{"compound": "Sc2PdGa3", "space_group": "P3m1", "method": "r2SCAN+SOC", "conventional cell volume (6 atoms) [Å³]": 107.9}
{"compound": "Fe2ZrO5", "space_group": "Cmcm", "method": "r2SCAN+U", "conventional cell volume [Å³]": 397.4, "number of atoms in the cell": 32, "volume per atom [Å³]": 12.42}
{"compound": "SrCaNI", "space_group": "P63mc", "method": "BEEF-vdW", "conventional cell volume (8 atoms) [Å³]": 206.2}
{"compound": "ZnTi2Mo", "space_group": "P4/mmm", "method": "DFT (LDA)", "conventional cell volume (4 atoms) [Å³]": 59.36}
{"compound": "ZrAuGe2", "space_group": "P4/mmm", "method": "DFT-HSE06", "conventional cell volume (Z = 1) [Å³]": 71.25}
{"compound": "potassium nickel phosphate (KNiPO4)", "space_group": "Pna2_1", "method": "r2SCAN+U", "conventional cell volume (28 atoms) [Å³]": 392.8}
{"compound": "Pt7Ag", "space_group": "Fm-3m", "method": "r2SCAN+rVV10", "conventional cell volume [Å³]": 487.5, "number of atoms in the cell": 32}
{"compound": "NiMnVS4", "space_group": "Imma", "method": "DFT-r2SCAN", "conventional cell volume [Å³]": 470.1, "number of atoms in the cell": 28}
{"compound": "RbInTe2", "space_group": "I4/mcm", "method": "DFT-r2SCAN", "conventional cell volume (16 atoms) [Å³]": 598.4}
{"compound": "U4CoPt3Sn2", "space_group": "Amm2", "method": "rVV10", "remark": "doubtful", "conventional cell volume [Å³]": 440.8, "number of formula units Z": 2}
{"compound": "skutterudite rhodium triantimonide", "method": "B3LYP", "conventional cell volume [Å³]": 838.1, "number of atoms in the cell": 32}
{"compound": "potassium bifluoride (KHF2)", "space_group": "R-3m", "method": "vdW-DF2", "conventional cell volume (hexagonal axes) [Å³]": 209.4, "number of formula units Z": 3}